Simulation summary

PBE0 run on monoclinic HfO2, N-Si pair (NO–SiHf) (remark: some electrons of N_O–Si_Hf(-3) may be the host's own; some electrons of Si_Hf(-2) may be the host's own) finished: binding energy (positive if they attract) (N_O(-1) + Si_Hf(-2) → N_O–Si_Hf(-3)) = -0.71 eV
DFT-HSE06 run on GaN, Be-Sc pair (BeGa–ScGa) finished: binding energy (positive if they attract) (Be_Ga(0) + Sc_Ga(0) → Be_Ga–Sc_Ga(0)) = 0.13 eV, binding energy (positive if they attract) (Be_Ga(-1) + Sc_Ga(0) → Be_Ga–Sc_Ga(-1)) = 0.07 eV
DFT-r2SCAN run on cubic diamond (C), S-S pair (SC–SC) finished: binding energy (positive if they attract) (S_C(+1) + S_C(+1) → S_C–S_C(+2)) = -0.02 eV, binding energy (positive if they attract) (S_C(0) + S_C(+1) → S_C–S_C(+1)) = 1.12 eV, binding energy (positive if they attract) (S_C(0) + S_C(0) → S_C–S_C(0)) = 1.81 eV, binding energy (positive if they attract) (S_C(-1) + S_C(0) → S_C–S_C(-1)) = 2.74 eV, binding energy (positive if they attract) (S_C(-1) + S_C(-1) → S_C–S_C(-2)) = 2.77 eV
DFT-HSE06 run on bixbyite Y2O3, Ca-Si pair (CaY–SiY) (remark: some electrons of Si_Y(-2) may be the host's own) finished: binding energy (positive if they attract) (Fermi level at the conduction band's bottom) = -0.37 eV
PBE0 run on β-Ga2O3 in C2/m, C-Li pair (C_O–Li_i) (remark: C_O–Li_i(+5) may not be converged; the host may rearrange around C_O–Li_i(+5)) finished: binding energy (positive if they attract) (C_O(+4) + Li_i(+1) → C_O–Li_i(+5)) = -1.59 eV
DFT-HSE06 run on 4H-SiC, S-Sc pair (SC–ScSi) finished: binding energy (positive if they attract) (Fermi level at the valence band's top) = 1.09 eV, binding energy (positive if they attract) (Fermi level at mid-gap) = 1.56 eV, binding energy (positive if they attract) (Fermi level at the conduction band's bottom) = 0.62 eV, binding energy (positive if they attract) (between neutral defects) = 3.29 eV
DFT-HSE06 run on zinc-blende ZnS in F-43m, Ag on Zn's site next to a vacancy of Zn (remark: Ag_Zn–v_Zn can rearrange into a lower defect) finished: binding energy (positive if they attract) (Fermi level at mid-gap) = -0.72 eV, binding energy (positive if they attract) (Fermi level at the conduction band's bottom) = -0.91 eV
DFT-r2SCAN run on ZrHfO4 in Pc, Sr-Ta pair (SrHf–TaHf), an ordered alloy (remark: the host may rearrange around Sr_Hf–Ta_Hf(+1)) finished: binding energy (positive if they attract) (Sr_Hf(0) + Ta_Hf(+1) → Sr_Hf–Ta_Hf(+1)) = 0.25 eV
DFT-r2SCAN run on alpha-SnO, Na-H pair (Na_Sn–H_i) finished: binding energy (positive if they attract) (Na_Sn(-1) + H_i(+1) → Na_Sn–H_i(0)) = 0.54 eV
DFT-r2SCAN run on α-quartz SiO2 in P3221, C on Si's site next to a vacancy of Si (remark: the host may rearrange around C_Si–v_Si(-1); C_Si–v_Si can rearrange into a lower defect) finished: binding energy (positive if they attract) (C_Si(0) + v_Si(-1) → C_Si–v_Si(-1)) = 1.07 eV
DFT-HSE06 run on hexagonal BN, Mg-Mg pair (MgB–MgB) (remark: Mg_B–Mg_B(+2) can rearrange into a lower defect; the host may rearrange around Mg_B–Mg_B(+2); Mg_B–Mg_B can rearrange into a lower defect) finished: binding energy (positive if they attract) (Fermi level at the valence band's top) = 1.95 eV
DFT-HSE06 run on GaAs, O-Te pair (OAs–TeAs) (remark: the host may rearrange around O_As–Te_As(0); the host may rearrange around O_As(-1)) finished: binding energy (positive if they attract) (Fermi level at the conduction band's bottom) = 0.86 eV